First-principles data

r2SCAN predicts that Y3Cu2Ga7 (Cmmm) has a volume of the conventional unit cell (Z = 2) of 445.4 Å³.
r2SCAN gives ScGaO$_{3}$ (#54) a volume of the conventional unit cell of 231.9 Å³ and a number of formula units Z of 4.
HSE06+D3 predicts that Ag2GeS3 (Cmc21) has a volume of the conventional unit cell (Z = 4) of 517.0 Å³ and a volume per atom of 21.54 Å³.
AM05 predicts that platinum (Pt) has a volume of the conventional unit cell of 59.60 Å³ and a number of atoms in the cell of 4.